When Nb substituting for V in Ti3VC2N2 (space group P4/mmm) (1 in 4) is calculated with r²SCAN+SOC, the mean density of states in a window of roughly ±0.4 eV centred on E$_{F}$ is 0.405 states/eV per atom. We ran the study of a defect in HSE06 (with r²SCAN's lattice and size correction) on the $\mathrm{H_{i}}$ defect in LaBi$_{2}$Cu$_{3}$O$_{3}$Se$_{3}$ (space group Pmmn, #59) and found that its depth of the defect donor level from the conduction band edge (HSE06 hybrid functional) is 0.63 eV, its HSE06 defect acceptor level above the VBM is 1.21 eV, its deepest defect level from the nearest band edge (HSE06) is 0.63 eV and its HSE06 ΔE$_{form}$(H_i, q = +1) at the top of the valence band with the chemical potential taken from H$_{2}$ gas is 0.71 eV. When Y$_{2}$Pt$_{6}$B (space group P$\bar{3}$m1, #164) is calculated with r2SCAN, the principal component of the electric field gradient at the yttrium site is -1.06 ×10²¹ V/m², the Y-site field-gradient asymmetry parameter is 0.00, the principal component of the electric field gradient at the boron site is -0.48 ×10²¹ V/m², the B-site field-gradient asymmetry parameter is 0.00, the modulus of the boron nuclear quadrupole coupling e²Qq/h is 0.468 MHz and the highest pure quadrupole resonance frequency of boron is 0.234 MHz. We ran PBEsol on CoNiAgCu (space group Pmm2, #25) and found that its mean density of states in a window of roughly ±0.2 eV centred on E$_{F}$ is 1.141 states/eV per atom, its average v$_{F}$ is 2.414 10⁵ m/s, its spin polarization near the Fermi level is -65.05 %, its arithmetic mean of the Voigt and Reuss shear moduli is 57.43 GPa, its Hill-averaged Young's modulus is 155.0 GPa and its largest on-site spin moment is 1.659 μB. When WMoTe$_{2}$S$_{2}$ (space group P$\bar{6}$m2, #187) is calculated with r²SCAN+rVV10, the N(E$_{F}$) including spin-orbit coupling is 0.07 per eV per atom. When RuSbAs (space group Pmn2$_{1}$, #31) is calculated with r2SCAN, the per-axis rms displacement of Ru atoms from equilibrium at 0 K is 0.031 Å, the per-axis rms displacement of Sb atoms from equilibrium at 0 K is 0.032 Å and the per-axis rms displacement of As atoms from equilibrium at 0 K is 0.036 Å. When InSbTe$_{3}$ (space group R3m, #160) is calculated with r²SCAN+rVV10, the net spin moment is 0.00 μB/atom. When TlUBr$_{5}$ (space group C2/c, #15) is calculated with r²SCAN+U shifted to the HSE06 gap, the refractive index n for 589 nm light polarised at 14° to the c axis is 1.87, the index of refraction for b-polarized light (589 nm) is 1.95 and the refractive index at 589 nm for light polarized at 38° to a is 1.98.